WC run on half-Heusler LiInSi (remark: doubtful: the gap is so narrow that the bands may be crossed or inverted) finished: calculated smallest direct gap = 0.481 eV
HSE06 run on brucite MgH2O2 in P-3m1, +1% uniaxial strain along [11-20], other dimensions held finished: calculated smallest direct gap = 6.339 eV